Computed values

Formula & Symmetry & System & Functional & Result & experimental value \\
\hline
LaCo4Si4 & I4/m & - & r2SCAN & distance to the convex hull 72 meV atom⁻¹; E$_{coh}$ 5.12 eV atom⁻¹; electronic DOS g(E$_{F}$) 0.28 per eV per atom; unrenormalized Sommerfeld coefficient γ$_{0}$ 5.94 mJ/(mol K²); density 6.31 g/cm3 & - \\
Zr$_{2}$Nb$_{4}$FeAs$_{2}$ & No. 38 & - & PBEsol+DMFT & Sommerfeld parameter γ 10.503 mJ/(mol K²) & - \\
CuOsCl$_{6}$ & No. 12 & - & r²SCAN+rVV10 & constant-volume heat capacity at 50 K 59.2 J/(mol K); constant-volume heat capacity at 100 K 116.0 J/(mol K); constant-volume heat capacity at 200 K 168.0 J/(mol K); constant-volume heat capacity at 298 K 184.0 J/(mol K); constant-volume heat capacity at 600 K 195.2 J/(mol K); constant-volume heat capacity at 1000 K 198.4 J/(mol K) & - \\
ZrVTe$_{4}$ & No. 10 & - & PBEsol+DMFT & Sommerfeld parameter γ 37.716 mJ/(mol K²) & - \\
Ir$_{2}$GaAl & No. 225 & - & r²SCAN, harmonic, at constant volume & molar heat capacity at constant volume at 298 K (harmonic, r²SCAN) 92.0 J/(mol K) & - \\
NiMnFeSe3 & P21/m & - & r²SCAN+rVV10 & distance to the convex hull 87 meV atom⁻¹; E$_{coh}$ 4.04 eV atom⁻¹; electronic DOS g(E$_{F}$) 0.53 per eV per atom; unrenormalized Sommerfeld coefficient γ$_{0}$ 7.44 mJ/(mol K²); density 5.70 g/cm3 & - \\
V3ZrS8 & R-3m & on the lattice of Hf3ZrS8 & PBEsol+DMFT & Sommerfeld parameter γ 149.5 mJ/(mol K²) & - \\
Hf$_{2}$Fe$_{2}$Ir$_{2}$ZnAl & No. 115 & - & r2SCAN & distance to the convex hull 146 meV atom⁻¹; E$_{coh}$ 5.71 eV atom⁻¹; electronic DOS g(E$_{F}$) 0.25 per eV per atom; unrenormalized Sommerfeld coefficient γ$_{0}$ 4.72 mJ/(mol K²); density 13 g/cm3; E$_{form}$ (SOC) -0.546 eV atom⁻¹ & - \\
MgGa$_{2}$Te$_{4}$ & No. 166 & - & r²SCAN+rVV10 & constant-volume heat capacity at 50 K 75.6 J/(mol K); constant-volume heat capacity at 100 K 126.7 J/(mol K); constant-volume heat capacity at 200 K 158.9 J/(mol K); constant-volume heat capacity at 298 K 167.3 J/(mol K); constant-volume heat capacity at 600 K 172.9 J/(mol K); constant-volume heat capacity at 1000 K 173.6 J/(mol K) & - \\
Ir3PdSn4 & P2/m & - & r2SCAN & distance to the convex hull 0.0 meV atom⁻¹; E$_{coh}$ 5.14 eV atom⁻¹; electronic DOS g(E$_{F}$) 0.40 per eV per atom; unrenormalized Sommerfeld coefficient γ$_{0}$ 7.44 mJ/(mol K²); density 12.26 g/cm3; E$_{form}$ (SOC) -0.307 eV atom⁻¹ & - \\
B19 VPt & Pmma & - & PBEsol+DMFT & Sommerfeld parameter γ 6.282 mJ/(mol K²) & - \\
PdPt$_{3}$Zn & No. 11 & - & r2SCAN & distance to the convex hull 100 meV atom⁻¹; E$_{coh}$ 4.74 eV atom⁻¹; electronic DOS g(E$_{F}$) 1.12 per eV per atom; unrenormalized Sommerfeld coefficient γ$_{0}$ 13.20 mJ/(mol K²); density 16.82 g/cm3; E$_{form}$ (SOC) -0.207 eV atom⁻¹ & - \\
ScMnPd$_{2}$ & No. 123 & - & r2SCAN & distance to the convex hull 14 meV atom⁻¹; E$_{coh}$ 4.58 eV atom⁻¹; electronic DOS g(E$_{F}$) 0.50 per eV per atom; unrenormalized Sommerfeld coefficient γ$_{0}$ 4.72 mJ/(mol K²); density 8.06 g/cm3 & - \\
Ta4VMo & P4/mmm & - & r2SCAN & distance to the convex hull 41 meV atom⁻¹; E$_{coh}$ 7.10 eV atom⁻¹; electronic DOS g(E$_{F}$) 1.02 per eV per atom; unrenormalized Sommerfeld coefficient γ$_{0}$ 14.46 mJ/(mol K²); density 14.22 g/cm3; E$_{form}$ (SOC) -0.083 eV atom⁻¹ & - \\
SrPt2SnBi & P21/m & - & r²SCAN+rVV10 & distance to the convex hull 18 meV atom⁻¹; E$_{coh}$ 4.79 eV atom⁻¹; electronic DOS g(E$_{F}$) 0.45 per eV per atom; unrenormalized Sommerfeld coefficient γ$_{0}$ 5.35 mJ/(mol K²); density 11.12 g/cm3; E$_{form}$ (SOC) -0.695 eV atom⁻¹ & - \\
TiAu$_{5}$ & No. 65 & - & PBEsol+DMFT & Sommerfeld parameter γ 19.308 mJ/(mol K²) & - \\
Ca$_{12}$Pd$_{6}$Sn & No. 204 & - & r2SCAN & distance to the convex hull 82 meV atom⁻¹; E$_{coh}$ 3.32 eV atom⁻¹; electronic DOS g(E$_{F}$) 0.37 per eV per atom; unrenormalized Sommerfeld coefficient γ$_{0}$ 16.7 mJ/(mol K²); density 3.83 g/cm3; E$_{form}$ (SOC) -0.534 eV atom⁻¹ & - \\
LaNb$_{2}$Fe$_{9}$ & No. 166 & - & r2SCAN & distance to the convex hull 85 meV atom⁻¹; E$_{coh}$ 4.83 eV atom⁻¹; electronic DOS g(E$_{F}$) 0.75 per eV per atom; unrenormalized Sommerfeld coefficient γ$_{0}$ 21.4 mJ/(mol K²); density 7.92 g/cm3 & - \\
Ba$_{2}$In$_{2}$Al & No. 12 & - & r2SCAN & distance to the convex hull 24 meV atom⁻¹; E$_{coh}$ 2.99 eV atom⁻¹; electronic DOS g(E$_{F}$) 0.44 per eV per atom; unrenormalized Sommerfeld coefficient γ$_{0}$ 5.15 mJ/(mol K²); density 5.03 g/cm3 & - \\
TiW & No. 11 & - & r2SCAN & distance to the convex hull 79 meV atom⁻¹; E$_{coh}$ 6.30 eV atom⁻¹; electronic DOS g(E$_{F}$) 1.34 per eV per atom; unrenormalized Sommerfeld coefficient γ$_{0}$ 6.32 mJ/(mol K²); density 11.93 g/cm3; E$_{form}$ (SOC) 0.034 eV atom⁻¹ & - \\
Ti$_{4}$AlC$_{2}$Se & No. 187 & - & r2SCAN & distance to the convex hull 26 meV atom⁻¹; E$_{coh}$ 5.99 eV atom⁻¹; electronic DOS g(E$_{F}$) 0.23 per eV per atom; unrenormalized Sommerfeld coefficient γ$_{0}$ 4.40 mJ/(mol K²); density 4.88 g/cm3 & - \\
Rh$_{2}$BiSb & No. 14 & - & r2SCAN & distance to the convex hull 2 meV atom⁻¹; E$_{coh}$ 4.29 eV atom⁻¹; electronic DOS g(E$_{F}$) 0.43 per eV per atom; unrenormalized Sommerfeld coefficient γ$_{0}$ 4.04 mJ/(mol K²); density 11.11 g/cm3; E$_{form}$ (SOC) -0.321 eV atom⁻¹ & - \\
Ta$_{3}$P$_{6}$TeO$_{24}$ & No. 146 & - & r2SCAN & entropy of lattice vibrations at 50 K 61 J/(mol K); entropy of lattice vibrations at 100 K 180 J/(mol K); entropy of lattice vibrations at 200 K 415 J/(mol K); entropy of lattice vibrations at 298 K 612 J/(mol K); entropy of lattice vibrations at 600 K 1068 J/(mol K); entropy of lattice vibrations at 1000 K 1462 J/(mol K) & - \\
PbS & No. 186 & - & r²SCAN+rVV10 & constant-volume heat capacity at 50 K 25.4 J/(mol K); constant-volume heat capacity at 100 K 38.8 J/(mol K); constant-volume heat capacity at 200 K 46.4 J/(mol K); constant-volume heat capacity at 298 K 48.2 J/(mol K); constant-volume heat capacity at 600 K 49.4 J/(mol K); constant-volume heat capacity at 1000 K 49.8 J/(mol K) & PbS (galena, Fm-3m): heat capacity 49.6 J/(mol K) (273 K) \\
La$_{4}$Cu$_{3}$Ge & No. 25 & - & r2SCAN & distance to the convex hull 58 meV atom⁻¹; E$_{coh}$ 4.26 eV atom⁻¹; electronic DOS g(E$_{F}$) 0.83 per eV per atom; unrenormalized Sommerfeld coefficient γ$_{0}$ 15.60 mJ/(mol K²); density 6.62 g/cm3 & - \\
YMnSi & No. 129 & - & r2SCAN & distance to the convex hull 0.0 meV atom⁻¹; E$_{coh}$ 4.68 eV atom⁻¹; electronic DOS g(E$_{F}$) 0.38 per eV per atom; unrenormalized Sommerfeld coefficient γ$_{0}$ 2.70 mJ/(mol K²); density 4.93 g/cm3 & - \\
Sc2Pt6Ga15 & Cmcm & element: Sc & a learned potential, harmonic, on a structure that the potential relaxed and DFT didn't & edge ratio ν$_{high}$/ν$_{low}$ of the lowest-lying vibrational band gap predicted by an ML potential (1 for a gapless spectrum) 1.06; ZPE (MLIP) 28.1 meV atom⁻¹; harmonic lattice entropy at 298 K from ML force field phonons 823 J/(mol K); Sc phonon band center (MLIP) 161 cm⁻¹; 1D u$_{rms}$ (Sc, 298 K, ML potential) 0.095 Å & - \\
Ba$_{3}$Se$_{2}$Te & No. 164 & - & PET-OMAD-S (machine-learned potential) & lowest ω$_{opt}$(Γ) (< 0 if imaginary) 57.09 cm⁻¹; mean linear thermal expansivity at room temperature 18.05 ppm/K; linear thermal expansion coefficient perpendicular to the c axis at room temperature 9.263 ppm/K; linear thermal expansion coefficient parallel to the c axis at room temperature 35.63 ppm/K; Grüneisen γ(300 K) 1.747; molar heat capacity at constant pressure and 300 K 151.44 J/(mol K) & - \\
MoON & No. 109 & - & a learned potential, harmonic, on a structure that the potential relaxed and DFT didn't & edge ratio ν$_{high}$/ν$_{low}$ of the lowest-lying vibrational band gap predicted by an ML potential (1 for a gapless spectrum) 1.31; ZPE (MLIP) 73.3 meV atom⁻¹; harmonic lattice entropy at 298 K from ML force field phonons 52.8 J/(mol K) & - \\
L12 TiCo3 & Pm-3m & +0.8% uniaxial strain along [111] & PBEsol+DMFT & Sommerfeld parameter γ 23.152 mJ/(mol K²) & - \\
NbSiTe & P4/nmm & - & r²SCAN+rVV10 & distance to the convex hull 28 meV atom⁻¹; E$_{coh}$ 5.26 eV atom⁻¹; electronic DOS g(E$_{F}$) 0.43 per eV per atom; unrenormalized Sommerfeld coefficient γ$_{0}$ 3.03 mJ/(mol K²); density 6.55 g/cm3; E$_{form}$ (SOC) -0.560 eV atom⁻¹ & - \\
ZrTa$_{2}$WC$_{4}$ & - & film with its surfaces parallel to the (11-20) planes, ca. 8 Å thick, outermost tantalum exchanged for vanadium & PBEsol+DMFT & Sommerfeld parameter γ 7.784 mJ/(mol K²) & - \\